First-principles data

## Al2Cu4Sr in #140
r2SCAN results
DOS(E_F): 0.42 per eV per atom

## Co3O16P4 in #14
HSE06 results
magnitude of the largest Co magnetic moment within atomic spheres: 3.12 μB
magnitude of the largest O magnetic moment within atomic spheres: 0.42 μB

## Ag2Cl9PdRb3 in #164
r²SCAN+rVV10 results
average partial charge on rubidium by Bader partitioning: 0.88 e
average partial charge on silver by Bader partitioning: 0.77 e
average partial charge on palladium by Bader partitioning: 0.89 e
average partial charge on chlorine by Bader partitioning: -0.57 e

## C6H16GeI2P2 in #2
r²SCAN+rVV10 shifted to the HSE06 gap results
refractive index at 589 nm in a direction 24° from the a axis: 1.91
principal refractive index at 589 nm (33° from b): 1.94
589 nm refractive index for polarization 13° off the c-axis: 2.24

## In2Al2PAs3 in R3m, +3.38% shear strain between [1-100] and [11-20]
r2SCAN results
remark: without LO-TO splitting
ω_max(Γ): 374 cm⁻¹

## Y3MnO7 in C2221
r²SCAN+U shifted to the HSE06 gap results
long-wavelength limit of the optical refractive index n_∞: 2.29
high-frequency dielectric constant: 5.23
589 nm refractive index: 2.66
birefringence in the long-wavelength limit: 0.235
birefringence Δn at 589 nm: 0.605
direct absorption onset at α = 1 μm⁻¹: 1.78 eV

## ordered CaBr0.5Cl1.5 in #12
r²SCAN + spin-orbit coupling results
SOC-induced valence-band spin splitting: 0.00 meV
valence-band linear Rashba/Dresselhaus spin-splitting coefficient: 0.00 eV Å
energy separation of the spin-split conduction bands: 0.00 meV
linear spin-splitting coefficient of the conduction band: 0.00 eV Å

## Cu10MgSr in #47
r2SCAN results
mean Bader atomic volume of strontium: 17.2 Å3
mean Bader atomic volume of magnesium: 6.7 Å3
mean Bader atomic volume of copper: 15.1 Å3

## Ru2Sn2Sr in #139
PBEsol+DMFT results
largest lasting magnetic moment of any d shell in the paramagnetic regime: 0.096 μB
instantaneous d-shell moment (maximum over sites): 1.446 μB
ratio of the quasiparticle effective mass to the band mass: 1.160

## PtSbSe in #31
r2SCAN results
density of states at the Fermi level with spin-orbit coupling: 0.53 per eV per atom

## rutile MgF2 in P42/mnm
HSE06+BSE results
E_b (lowest direct exciton): 1.746 eV
lowest dipole-allowed exciton energy: 8.100 eV
refractive index at 589 nm including excitonic effects: 1.438
measured: refractive index = 1.389 (polycrystal, at 587.6 nm, hot-pressed, Irtran 1)

## TaTiRu10 in Imm2
HSE12s results
mean density of states in a window of roughly ±0.4 eV centred on E_F: 0.837 states/eV per atom
enthalpy of mixing ΔH_mix from the P-62m end members TaRu5 and TiRu5: 2.631 meV per atom

## MgS(100)/cubic ZrO2(110), coincidence cell 2
r²SCAN+rVV10 with HSE06 band edges results
valence band offset (MgS relative to ZrO2): 1.57 eV
conduction band offset (MgS relative to ZrO2): 0.411 eV

## ClCrO in #59
revPBE+D3 results
remark: in its own antiferromagnetic order
magnetic moment: 0.0 μB/atom

## NaInSTe in Cc
PBEsol results
frequency of the lowest Γ-point optical mode (negative values denote imaginary frequencies): 36.07 cm⁻¹
one-third of the trace of the high-frequency dielectric tensor: 5.751
zero-frequency electronic refractive index (directional average): 2.398

## Ge3Se4 in #143
r²SCAN+rVV10 results
theoretical density: 4.76 g/cm³
decomposition energy (negative if stable): 9 meV per atom
cohesion energy: 3.54 eV atom⁻¹

## Nb2Ti3Zr2 in #12
r2SCAN results
remark: metallic, and in good metals electrons carry most of the heat
bulk/shear modulus ratio: 5.72
longitudinal elastic wave velocity (v_l): 4.56 km/s
S-wave velocity V_S: 1.72 km/s
mean acoustic wave velocity: 1.95 km/s
Debye temperature θ_D: 217 K
minimum phonon thermal conductivity: 0.62 W m⁻¹ K⁻¹

## BaCa6Mg in #166
r2SCAN results
CIELAB lightness: 87
a* value: 0.00
b* coordinate in CIELAB colour space: 4
CIELAB chroma: 5

## As3MnSr3 in #62, at 600 K
r²SCAN+rVV10 results
remark: metallic, and in good metals electrons carry most of the heat; the lattice part leaves out scattering by electrons, so may be too high
lattice contribution to the thermal conductivity parallel to a: 0.53 W m⁻¹ K⁻¹
b-axis lattice thermal conductivity: 1.2 W m⁻¹ K⁻¹
κ_ph ∥ c: 0.68 W m⁻¹ K⁻¹

## La2NiGa in Amm2
r2SCAN results
volume per atom: 26 Å^3/atom

## Pb3FeF9·H2O in #2
HSE06 results
magnitude of the largest Fe magnetic moment within atomic spheres: 4.08 μB
magnitude of the largest F magnetic moment within atomic spheres: 0.11 μB

## Ba3O2S7Sc2Zr in #12
PBEsol results
mean density of states in a window of roughly ±0.4 eV centred on E_F: 0.484 states/eV per atom
largest normal-mode wavenumber at the simulation cell's Brillouin-zone center: 690.5 cm⁻¹

## Co4AgAl5 in P4/mmm
r2SCAN results
elastic shear modulus: 97.0 GPa
Young modulus: 241 GPa
Poisson coefficient: 0.24
theoretical density: 6.43 g/cm³
bulk modulus (K): 155 GPa
universal anisotropy factor A_U: 0.35

## Ag2F7Ge in #15
r2SCAN results
calculated E_g^dir: 0.65 eV